Hg$_{4}$ZnBeS$_{2}$Se$_{4}$ in No. 8 by HSE06 -> mean atomic volume 25 A^3/atom
Cd$_{5}$SeS$_{4}$ in No. 160 by r2SCAN -> mean atomic volume 26 A^3/atom